Within r2SCAN meta-GGA, Ni4TiHf2Ge4 in Immm is found to have a volume of the conventional unit cell of 316.7 Å³ and a number of formula units Z of 2.

Within r2SCAN+rVV10, AuCs4I3 in Pm-3m is found to have a unit cell volume of 435.4 Å³, a number of atoms in the cell of 8 and a volume per atom of 54.42 Å³.

Within r2SCAN+rVV10, MoW4 in I4/m is found to have a volume of the unit cell of 157.4 Å³ and a number of formula units Z of 2.

VMoP2 in P-6m2 was studied in r2SCAN meta-GGA, where its cell volume equals 55.40 Å³, its number of formula units Z equals 1 and its volume per atom equals 13.85 Å³.